1. ZrPI (space group P3m1): PET-OMat-S+D3(BJ) (machine-learned potential) cell volume V (Z = 1) 80.01 Å³, volume per atom 26.67 Å³